At the DFT-r2SCAN level, Mo$_2$AlGe$_3$ (molybdenum aluminum germanide) (C2) shows a cell volume (Z = 2) of 180.4 Å³.

According to DFT (LDA), MgCdHg$_2$Te$_4$ (magnesium cadmium mercury telluride) (P$\bar{4}$2m) has a cell volume of 266.0 Å³ and a number of atoms in the cell of 8.

According to DFT-PBEsol, TiFe3In2 (P4/mmm) has a cell volume of 86.33 Å³ and a number of formula units Z of 1.

According to HISS, LuCo$_2$Ge$_2$ (lutetium cobalt germanide) (I4/mmm) has a cell volume of 148.1 Å³ and a number of formula units Z of 2.